DFT results

SiGe in Pmm2, orthorhombic; rev-vdW-DF2; volume of the unit cell: 263.1 Å³; number of formula units Z: 6; volume per atom: 21.93 Å³
MgTi₄N₅ (magnesium titanium nitride) in Immm, orthorhombic; r2SCAN+rVV10; volume of the unit cell: 189.4 Å³; number of atoms in the cell: 20; volume per atom: 9.468 Å³
Lu₃Se₂SI₃ in Pmmn, orthorhombic; DFT (PBE); volume of the unit cell: 700.2 Å³; number of atoms in the cell: 18
Co2Sc2Se5 in Cm; r2SCAN+rVV10; volume of the unit cell (108 atoms): 2433 Å³
zinc telluride in P6₄22, hexagonal; HSE06 hybrid DFT; volume of the unit cell (6 atoms): 156.8 Å³; volume per atom: 26.13 Å³
PbPtS3 in Pnma; r2SCAN meta-GGA; volume of the unit cell (20 atoms): 429.0 Å³; volume per atom: 21.45 Å³
Pm₂Cd₃F₁₂ (promethium cadmium fluoride) in P3̄, trigonal; r2SCAN+rVV10; volume of the unit cell: 646.7 Å³; number of formula units Z: 3
hafnium in Cmcm, orthorhombic; PET-MAD-S 1.6 (machine-learned potential); volume of the unit cell (4 atoms): 90.05 Å³; volume per atom: 22.51 Å³
calcium hydride in Fm3̄m, cubic; SevenNet-0 (machine-learned potential); volume of the unit cell: 158.1 Å³; number of atoms in the cell: 12; volume per atom: 13.17 Å³
MnTaO4 in P-1; r2SCANh; volume of the unit cell (Z = 2): 131.3 Å³
Sr₅TlGe₂ (strontium thallium germanide) in I4/mcm, tetragonal; r2SCAN meta-GGA; volume of the unit cell: 1124 Å³; number of formula units Z: 4; volume per atom: 35.12 Å³
Sr2TiSnO6 in P4/mmm; DFT-LDA; volume of the unit cell (10 atoms): 122.9 Å³; volume per atom: 12.29 Å³
tetragonal La4310; DFT (PBEsol); volume of the unit cell: 396.0 Å³; number of formula units Z: 2; volume per atom: 11.65 Å³
SbI₃Cl₈ in P1̄, triclinic; PBE+D3; volume of the unit cell (Z = 1): 398.8 Å³
LiLuMgAg intermetallic in F4̄3m, cubic; r2SCAN meta-GGA; volume of the unit cell (16 atoms): 336.0 Å³
SbTe4 in P4/mcc; rev-vdW-DF2; volume of the unit cell: 333.9 Å³; number of formula units Z: 2
Mn₄Co₂SiGe in P4̄m2, tetragonal; PET-OMat-S (machine-learned potential); volume of the unit cell: 91.84 Å³; number of formula units Z: 1
lithium zinc bromide in P4̄2m, tetragonal; DFT-LDA; volume of the unit cell (7 atoms): 172.6 Å³
Ba₂NiTcO₆ (barium nickel technetium oxide) in Fm3̄m, cubic; HSE06 hybrid DFT; volume of the unit cell: 515.6 Å³; number of atoms in the cell: 40
Ni₅Au₄Ga₆ intermetallic in I4/mmm, tetragonal; r2SCAN meta-GGA; volume of the unit cell: 409.2 Å³; number of atoms in the cell: 30
FrAu₃SeS in Cm, monoclinic; PET-MAD-S 1.6+D3(BJ) (machine-learned potential) (remark: doubtful: it relaxed to a cell whose proportions differ from the given one's by over 8%); volume of the unit cell: 354.6 Å³; number of formula units Z: 2
CdScPdNi intermetallic in P4₂/mmc, tetragonal; DFT (PBEsol); volume of the unit cell (8 atoms): 126.9 Å³
MgLa₂GeO₆ in R3̄, rhombohedral; r2SCAN meta-GGA; volume of the unit cell (hexagonal axes, 30 atoms): 351.6 Å³
Cu₂AsPS₂ in P3₁, trigonal; r2SCAN meta-GGA; volume of the unit cell (Z = 3): 326.5 Å³